{"compound": "SnHf3O8", "space_group": "P3m1", "method": "SevenNet-l3i5 (machine-learned potential)", "unit cell volume (Z = 1) [Å³]": 363.6}
{"compound": "CeAuSi", "space_group": "P63mc", "method": "DFT-PBEsol", "cell volume V (Z = 2) [Å³]": 127.0}
{"compound": "Cd2HgSe3", "space_group": "Cc", "method": "DFT-PBEsol", "unit cell volume (24 atoms) [Å³]": 680.8}
{"compound": "Hg3SiS2F6", "space_group": "P-3m1", "method": "rev-vdW-DF2", "cell volume V (12 atoms) [Å³]": 212.7}
{"compound": "spinel MnCr2S4", "space_group": "Fd-3m", "method": "revTPSS", "unit cell volume [Å³]": 1009, "number of atoms in the cell": 56}
{"compound": "CsCu2Se2", "space_group": "I4/mmm", "method": "DFT-r2SCAN", "conventional cell volume (Z = 2) [Å³]": 240.6, "volume per atom [Å³]": 24.06}
{"compound": "Bi2Se", "space_group": "P-3m1", "method": "PBE+D3(BJ)", "unit-cell volume [Å³]": 363.4, "number of atoms in the cell": 12, "volume per atom [Å³]": 30.28}
{"compound": "CaNiF6", "space_group": "R-3", "method": "r²SCAN+rVV10", "cell volume V (hexagonal axes) [Å³]": 295.4, "number of formula units Z": 3}
{"compound": "HfTiNb2N4", "space_group": "P2/m", "method": "SevenNet-0 (machine-learned potential)", "cell volume V [Å³]": 87.00, "number of formula units Z": 1}
{"compound": "InAl5PAs5", "space_group": "Cm", "method": "PET-OMat-S (machine-learned potential)", "cell volume V (Z = 2) [Å³]": 575.1}
{"compound": "Sr2MgSb2", "space_group": "Cmc21", "method": "DFT-r2SCAN", "volume of the conventional unit cell (Z = 4) [Å³]": 685.4}
{"compound": "Li3BeCd2P3", "space_group": "Cc", "method": "DFT-r2SCAN", "cell volume (36 atoms) [Å³]": 599.8}